- I<sub>2</sub>N<sub>8</sub>Rb<sub>4</sub> (space group Pmm2): r2SCAN+rVV10 conventional cell volume 347.9 Å³, number of formula units Z 1
- V5Ga3O (space group P63/mcm): DFT (r2SCAN) unit cell volume 234.9 Å³, number of atoms in the cell 18
- Ac2AlP3 (space group Pnma): DFT (r2SCAN) cell volume 619.0 Å³, number of formula units Z 4, volume per atom 25.79 Å³
- As<sub>2</sub>B<sub>3</sub>InSb<sub>2</sub> (space group Cm): DFT-PBEsol volume of the unit cell 299.7 Å³, number of atoms in the cell 16, volume per atom 18.73 Å³
- ZnSnAs<sub>2</sub> (zinc tin arsenide) (space group P-4m2): PBE+D3(BJ) unit cell volume (4 atoms) 102.1 Å³
- Co<sub>2</sub>Cu<sub>6</sub>Ni<sub>3</sub>Pt<sub>5</sub> (space group P1): DFT-PBEsol unit-cell volume 197.7 Å³, number of formula units Z 1
- K<sub>2</sub>LaNpS<sub>4</sub> (space group P2/m): r2SCAN+rVV10 conventional cell volume (8 atoms) 223.2 Å³
- AuSb2Xe2F12 (space group P-1): r2SCAN+rVV10 unit cell volume (Z = 1) 299.2 Å³
- CrSi<sub>2</sub>Ti (space group Pnma): DFT (r2SCAN) unit-cell volume 637.9 Å³, number of atoms in the cell 48
- K<sub>4</sub>MnPtS<sub>4</sub> (space group C2/c): DFT (r2SCAN) conventional cell volume (Z = 4) 1006 Å³
- N<sub>7</sub>Ti<sub>6</sub> (space group P-3m1): DFT (r2SCAN) unit cell volume (Z = 1) 123.4 Å³
- GeS<sub>4</sub>Si<sub>3</sub> (space group Cm): rVV10 unit cell volume 367.3 Å³, number of formula units Z 2, volume per atom 22.96 Å³